First-principles data

According to r²SCAN, Ti4CoPd [P4/mmm] has a net moment of 0.58 μB/formula unit.

At the PBE+U level, FeSeO4 [Cmcm] shows a total magnetic moment of 0.00 μB/formula unit.

According to r2SCAN+U, UPuCl8 [I-4] has a magnetic moment of 6.0 μB per formula unit.

At the r²SCAN level, Sc4Co7Sb4 [P-43m] shows a magnetic moment per formula unit of 6.15 μB.